{"formula": "ScCu14Al intermetallic", "sg": "Pmm2, orthorhombic", "case": "(1 2 2) surface plane", "xc": "r²SCAN", "molecular NH3 adsorption energy (DFT, r2SCAN) [eV]": -1.39}